Calculated properties

LiCuZn2 in Immm / r²SCAN+SOC / volume of the unit cell 101.9 Å³ / number of atoms in the cell 8
Cu4Si in I4/m / r²SCAN / volume of the conventional unit cell 115.5 Å³ / number of formula units Z 2 / volume per atom 11.55 Å³
NH3Br in Cm / r²SCAN+D4 / volume of the unit cell (20 atoms) 347.2 Å³
Zr3Ti3Zn2Si in P-62m / HSE / cell volume (Z = 1) 163.5 Å³
AlB2-type VB2 in P6/mmm / SCAN / cell volume V 23.22 Å³ / number of atoms in the cell 3
B5N4As in Imm2 / GGA-PBEsol / volume of the conventional unit cell 143.0 Å³ / number of formula units Z 2
Pt3AgCu4 in Pmm2 / HSE / volume of the unit cell 111.9 Å³ / number of formula units Z 1
In2VO5 in Pnma / r²SCAN / cell volume (32 atoms) 374.1 Å³ / volume per atom 11.69 Å³
Ag3CuBr8 in R-3m / GFN1-xTB (tight binding) / cell volume (hexagonal axes, 36 atoms) 919.9 Å³
YSAG (Y3Sc2Al3O12) / vdW-DF2 / cell volume 1990 Å³ / number of formula units Z 8
Sc2CdAl in Fm-3m / r²SCAN / unit cell volume (16 atoms) 330.1 Å³
InPS2Se2 in P1 / GGA-PBEsol / unit cell volume 153.6 Å³ / number of atoms in the cell 6
Na3AlF6 in P21/c / rVV10 / unit cell volume 237.0 Å³ / number of atoms in the cell 20
Sb2Ga3BP6 in Pmm2 / r²SCAN / unit-cell volume 250.1 Å³ / number of formula units Z 1
zircon-type ScPO4 / PET-OMAD-S (machine-learned potential) / unit cell volume 251.2 Å³ / number of atoms in the cell 24 / volume per atom 10.47 Å³
SrTiNi2Bi2 in R3m / GGA-PBEsol / volume of the unit cell (hexagonal axes, Z = 3) 395.6 Å³
MgV2O6 in C2/m / vdW-DF / unit-cell volume 247.7 Å³ / number of formula units Z 2
anhydrite II (CaSO4) / DFT-LDA / cell volume (24 atoms) 292.7 Å³
CsVCl6 in F-43m / r²SCAN (remark: doubtful: two programs disagree under PBEsol) / cell volume 1046 Å³ / number of formula units Z 4
BeSn2F6 in C2/c / r²SCAN+rVV10 / volume of the unit cell (Z = 4) 535.3 Å³
K3Mg20In14 in Pm-3m / r²SCAN / unit cell volume (37 atoms) 923.5 Å³
SrCd2Sb2 in P-3m1 / MACE-MPA-0 (machine-learned potential) / volume of the conventional unit cell 157.0 Å³ / number of atoms in the cell 5
LiBiO2 in P21/m / r²SCAN+rVV10 / unit-cell volume 111.2 Å³ / number of atoms in the cell 8
BiVO2(SeO3)2 in P21/c / B3LYP (remark: it relaxed far from the starting structure) / conventional cell volume 1561 Å³ / number of atoms in the cell 96 / volume per atom 16.26 Å³
Pb3CdTe2S2 in Pmmm / GAM / unit-cell volume (8 atoms) 259.6 Å³
ordered Hf0.5Ti0.5ZrO in P1 / r²SCAN / cell volume (12 atoms) 179.1 Å³ / volume per atom 14.93 Å³
ordered CuGa0.5Al0.5Te2 in I-4 / HSE / unit cell volume 442.7 Å³ / number of atoms in the cell 16
Au3Pb2 in P-3m1 / r²SCAN+rVV10 / unit cell volume (Z = 1) 118.6 Å³
Sb3Te2 in R-3m / PET-OMAD-S (machine-learned potential) (remark: doubtful: it relaxed to a cell whose proportions differ from the given one's by over 8%) / unit-cell volume (hexagonal axes) 454.2 Å³ / number of formula units Z 3
SnSi5Ge6 in Pm / GFN1-xTB (tight binding) / unit cell volume 285.5 Å³ / number of formula units Z 1 / volume per atom 23.79 Å³
In2MnMgF6 in Fm-3m / GGA-PBEsol / volume of the unit cell 566.4 Å³ / number of formula units Z 4 / volume per atom 14.16 Å³
ordered InAs0.25Sb0.75 in R3m / DFT-LDA / unit cell volume (hexagonal axes) 772.6 Å³ / number of atoms in the cell 24